{"formula": "orthorhombic Zr2WO6F2", "sg": "Cmm2", "xc": "HSE06 hybrid DFT", "calculated smallest direct gap [eV]": 3.88}
{"formula": "Rb2K2BeP2", "sg": "R-3m", "xc": "r2SCAN+rVV10", "average volume per atom [A^3/atom]": 34}
{"formula": "FeNi4Al3", "sg": "Im-3m", "xc": "DFT (PBE)", "K0 [GPa]": 165}
{"formula": "rhombohedral ordered Cs0.75Li0.25Pb", "sg": "R3m", "xc": "HSE06 hybrid DFT", "calculated band gap Eg [eV]": 1.2}